Simulation summary

Task: estimate the PET-OMat-S+D3(BJ) (machine-learned potential) result for Al3In2B3N8 [Pm].
Answer: unit-cell volume (Z = 1) 154.6 Å³

Q: What does MACE-MPA-0+D3(BJ) (machine-learned potential) give for GeSi2O6 [C222]?
A: The volume of the unit cell is 263.6 Å³, the number of atoms in the cell is 18 and the volume per atom is 14.64 Å³.

Task: estimate the GGA-PBEsol result for Zn3MgO4 [P3m1].
Answer: unit cell volume 189.8 Å³ and number of formula units Z 2

Q: What does PET-MAD-S 1.6 (machine-learned potential) give for GaSc2YN4 [Cm]?
A: The unit cell volume is 374.3 Å³ and the number of formula units Z is 4.

Task: estimate the r2SCAN+rVV10 result for NiCoBaP2 [I-4m2].
Answer: volume of the conventional unit cell (10 atoms) 178.4 Å³

Q: What does PET-OMat-S (machine-learned potential) give for AgAlTe2 [Pm]?
A: The cell volume V (16 atoms) is 455.6 Å³.

Q: What does rigid-ion Morse (force field) give for ZrTiO4 [P-42_1m]?
A: The volume of the unit cell is 139.5 Å³ and the number of atoms in the cell is 12.

Task: estimate the LDA result for ZnHg2S2Se [I4mm].
Answer: unit-cell volume (Z = 2) 233.0 Å³

Task: estimate the MACE-MPA-0+D3(BJ) (machine-learned potential) result for W2S3Se [P-3m1].
Answer: volume of the conventional unit cell (12 atoms) 221.8 Å³ and volume per atom 18.48 Å³

Q: What does r2SCAN+U give for MoO3 [I23]?
A: The conventional cell volume is 427.5 Å³, the number of atoms in the cell is 32 and the volume per atom is 13.36 Å³.

Task: estimate the SevenNet-0 (machine-learned potential) result for Zr2Hf3N5 [C2/m].
Answer: unit cell volume 238.8 Å³ and number of formula units Z 2

Q: What does r2SCAN+U give for Mo2O5 [C2/c]?
A: The cell volume V (Z = 8) is 846.2 Å³.

Task: estimate the MACE-MPA-0 (machine-learned potential) result for Al4In2N3As3 [Cm].
Answer: cell volume V (Z = 2) 427.1 Å³

Task: estimate the SevenNet-l3i5+D3(BJ) (machine-learned potential) result for SnCsS3 [P-1] (remark: doubtful: it relaxed to a cell whose proportions differ from the given one's by over 8%).
Answer: cell volume (10 atoms) 315.4 Å³ and volume per atom 31.54 Å³

Q: What does MACE-MPA-0 (machine-learned potential) give for Ga4Pd2Sc [R-3m]?
A: The cell volume (hexagonal axes, 21 atoms) is 361.2 Å³.

Q: What does r2SCAN+rVV10 give for LiB6C [Amm2]?
A: The conventional cell volume (32 atoms) is 242.2 Å³.

Q: What does r²SCAN give for Sn3Ge7C2 [Cm]?
A: The unit cell volume is 501.8 Å³ and the number of formula units Z is 2.

Task: estimate the SevenNet-0 (machine-learned potential) result for Ga [Im-3m].
Answer: cell volume (2 atoms) 38.21 Å³ and volume per atom 19.10 Å³

Q: What does r2SCAN+SOC give for Ga4NbTa3 [Cm]?
A: The unit-cell volume is 259.9 Å³ and the number of formula units Z is 2.

Q: What does LDA give for gamma-In2S3 [P-3m1]?
A: The cell volume (5 atoms) is 107.7 Å³.

Task: estimate the GGA-PBEsol result for MnS [I-4m2].
Answer: unit cell volume 77.15 Å³ and number of formula units Z 2

Task: estimate the optB88-vdW result for SnSSe [R3m].
Answer: volume of the unit cell (hexagonal axes, 18 atoms) 442.6 Å³

Q: What does r2SCAN+rVV10 give for Zn6HgO7 [P6_3]?
A: The unit-cell volume (28 atoms) is 345.8 Å³.

Q: What does PBE+U give for RhCoCdO4 [Pnma]?
A: The unit-cell volume (28 atoms) is 291.8 Å³.